At the r²SCAN level, CuPrS2 in P21/c shows an average Pr vibrational frequency ω_av of 113 1/cm, an average Cu vibrational frequency ω_av of 107 1/cm and an average S vibrational frequency ω_av of 237 1/cm.
According to r²SCAN+U, Cr3O8Rb in C2/m has an average Rb vibrational frequency ω_av of 72 1/cm, an average Cr vibrational frequency ω_av of 400 1/cm and an average O vibrational frequency ω_av of 447 1/cm.